First-principles data

* ScRh2Al (space group Fm-3m, #225): r²SCAN elastic constant (C11) 324 GPa, elastic constant (C12) 108 GPa, elastic constant (C44) 88.4 GPa
* CaAu6Zn4 (space group P-6m2, #187): r²SCAN elastic constant (C11) 125 GPa, elastic constant (C12) 110 GPa, elastic constant (C13) 91.4 GPa, elastic constant (C33) 128 GPa, elastic constant (C44) 20.1 GPa
* Mg3Ir2In3 (space group P-62m, #189): r²SCAN elastic constant (C11) 131 GPa, elastic constant (C12) 79.9 GPa, elastic constant (C13) 59.4 GPa, elastic constant (C33) 130 GPa, elastic constant (C44) 43.8 GPa
* TlCuPSe3 (space group P21/c, #14): r²SCAN elastic constant (C11) 29.0 GPa, elastic constant (C12) 26.6 GPa, elastic constant (C13) 15.0 GPa, elastic constant (C22) 31.4 GPa, elastic constant (C23) 20.9 GPa, elastic constant (C33) 37.1 GPa
* Cr2MnZnN (space group Amm2, #38): r²SCAN elastic constant (C11) 256 GPa, elastic constant (C12) 66.1 GPa, elastic constant (C13) 61.5 GPa, elastic constant (C22) 224 GPa, elastic constant (C23) 78.0 GPa, elastic constant (C33) 239 GPa
* SrZrO3 (space group P4/mbm, #127): r²SCAN elastic constant (C11) 251 GPa, elastic constant (C12) 91.3 GPa, elastic constant (C13) 98.1 GPa, elastic constant (C33) 359 GPa, elastic constant (C44) 94.7 GPa, elastic constant (C66) 114 GPa
* RbTbSe2 (space group R-3m, #166): r²SCAN+rVV10 elastic constant (C11) 80.7 GPa, elastic constant (C12) 21.6 GPa, elastic constant (C13) 24.9 GPa, elastic constant (C33) 72.1 GPa, elastic constant (C44) 27.6 GPa, elastic constant (C14) 11.1 GPa
* BaGa2TeO6 (space group C2/c, #15): r²SCAN elastic constant (C44) 28.4 GPa, elastic constant (C55) 41.8 GPa, elastic constant (C66) 52.9 GPa, elastic constant (C15) 14.4 GPa, elastic constant (C25) -3.8 GPa, elastic constant (C35) 12.0 GPa
* Ca2AgIn (space group Pmma, #51): r²SCAN elastic constant (C11) 68.0 GPa, elastic constant (C12) 34.3 GPa, elastic constant (C13) 16.4 GPa, elastic constant (C22) 49.6 GPa, elastic constant (C23) 31.9 GPa, elastic constant (C33) 69.8 GPa
* Ni3Sb(PO4)4 (space group Pm): r²SCAN+U elastic constant (C46) -5.8 GPa
* CuAl4 (space group I4/m, #87): r²SCAN elastic constant (C16) 9.8 GPa
* La2FeIr4Ge3 (space group P-4m2, #115): r²SCAN elastic constant (C11) 221 GPa, elastic constant (C12) 137 GPa, elastic constant (C13) 126 GPa, elastic constant (C33) 229 GPa, elastic constant (C44) 63.9 GPa, elastic constant (C66) 63.6 GPa
* La2YPd2AgIn3 (space group Amm2, #38): r²SCAN elastic constant (C11) 92.2 GPa, elastic constant (C12) 69.6 GPa, elastic constant (C13) 76.4 GPa, elastic constant (C22) 117 GPa, elastic constant (C23) 49.8 GPa, elastic constant (C33) 109 GPa
* Cu2HgSnSe2S2 (space group Fmm2, #42): r²SCAN elastic constant (C44) 30.8 GPa, elastic constant (C55) 28.3 GPa, elastic constant (C66) 13.6 GPa
* ScHf2AuN (space group P4/mmm, #123): r²SCAN elastic constant (C11) 361 GPa, elastic constant (C12) 92.1 GPa, elastic constant (C13) 80.1 GPa, elastic constant (C33) 307 GPa, elastic constant (C44) 98.3 GPa, elastic constant (C66) 92.2 GPa
* vacancy-ordered double perovskite Rb2PdBr6 (space group Fm-3m, #225): r²SCAN+rVV10 elastic constant (C11) 27.4 GPa, elastic constant (C12) 14.5 GPa, elastic constant (C44) 12.5 GPa
* Ba2ZnB2S6 (space group C2/m, #12): r²SCAN (remark: elastically unstable) elastic constant (C11) 70.7 GPa, elastic constant (C12) 21.8 GPa, elastic constant (C13) 11.4 GPa, elastic constant (C22) 161 GPa, elastic constant (C23) 25.4 GPa, elastic constant (C33) 62.2 GPa
* Ag2AuSn2 (space group P-1, #2): r²SCAN elastic constant (C24) -6.4 GPa, elastic constant (C25) 0.3 GPa, elastic constant (C26) -0.2 GPa, elastic constant (C34) -7.1 GPa, elastic constant (C35) 0.5 GPa, elastic constant (C36) -0.2 GPa
* brushite CaHPO4·2H2O: r²SCAN+rVV10 elastic constant (C46) -3.1 GPa
* Y3ScSi2 (space group Immm, #71): r²SCAN elastic constant (C44) 49.0 GPa, elastic constant (C55) 47.7 GPa, elastic constant (C66) 58.0 GPa
* Mg5PdAu6 (space group Immm, #71): r²SCAN elastic constant (C11) 157 GPa, elastic constant (C12) 102 GPa, elastic constant (C13) 53.0 GPa, elastic constant (C22) 110 GPa, elastic constant (C23) 100 GPa, elastic constant (C33) 152 GPa
* YRh2Ge2 (space group I4/mmm): r²SCAN elastic constant (C11) 226 GPa, elastic constant (C12) 110 GPa, elastic constant (C13) 102 GPa, elastic constant (C33) 228 GPa, elastic constant (C44) 71.1 GPa, elastic constant (C66) 99.9 GPa
* Au2ZrTe3 (space group C2/m): r²SCAN+rVV10 elastic constant (C11) 100 GPa, elastic constant (C12) 33.4 GPa, elastic constant (C13) 26.0 GPa, elastic constant (C22) 85.7 GPa, elastic constant (C23) 35.7 GPa, elastic constant (C33) 76.0 GPa
* Lu5Y3O12 (space group I212121, #24): r²SCAN elastic constant (C11) 238 GPa, elastic constant (C12) 118 GPa, elastic constant (C13) 118 GPa, elastic constant (C22) 239 GPa, elastic constant (C23) 118 GPa, elastic constant (C33) 238 GPa
* TaV2PtN (space group P4/mmm): r²SCAN elastic constant (C11) 442 GPa, elastic constant (C12) 149 GPa, elastic constant (C13) 121 GPa, elastic constant (C33) 512 GPa, elastic constant (C44) 119 GPa, elastic constant (C66) 132 GPa
* CsVPS5 (space group P-1, #2): r²SCAN+rVV10 elastic constant (C24) 2.7 GPa, elastic constant (C25) 3.4 GPa, elastic constant (C26) 2.4 GPa, elastic constant (C34) 0.5 GPa, elastic constant (C35) 5.5 GPa, elastic constant (C36) -2.1 GPa
* Y2Ni2Au (space group Cmmm, #65): r²SCAN elastic constant (C11) 137 GPa, elastic constant (C12) 83.9 GPa, elastic constant (C13) 79.7 GPa, elastic constant (C22) 175 GPa, elastic constant (C23) 70.0 GPa, elastic constant (C33) 130 GPa
* La2PdPt3Ge4 (space group P-4m2, #115): r²SCAN elastic constant (C11) 207 GPa, elastic constant (C12) 72.8 GPa, elastic constant (C13) 114 GPa, elastic constant (C33) 187 GPa, elastic constant (C44) 51.0 GPa, elastic constant (C66) 27.3 GPa
* Ba2IrPtIn4 (space group Amm2, #38): r²SCAN elastic constant (C44) 25.0 GPa, elastic constant (C55) 27.0 GPa, elastic constant (C66) 48.8 GPa
* AgS2O6F2 (space group P21/c): r²SCAN elastic constant (C44) 5.5 GPa, elastic constant (C55) 7.9 GPa, elastic constant (C66) 11.5 GPa, elastic constant (C15) -1.6 GPa, elastic constant (C25) -0.9 GPa, elastic constant (C35) -1.0 GPa
* SiTe2 (space group P21/c, #14): r²SCAN+rVV10 elastic constant (C11) 25.8 GPa, elastic constant (C12) 10.2 GPa, elastic constant (C13) 0.5 GPa, elastic constant (C22) 19.3 GPa, elastic constant (C23) 11.2 GPa, elastic constant (C33) 40.3 GPa
* ThNi2P2 (space group Pnma, #62): r²SCAN elastic constant (C11) 155 GPa, elastic constant (C12) 136 GPa, elastic constant (C13) 122 GPa, elastic constant (C22) 261 GPa, elastic constant (C23) 99.4 GPa, elastic constant (C33) 283 GPa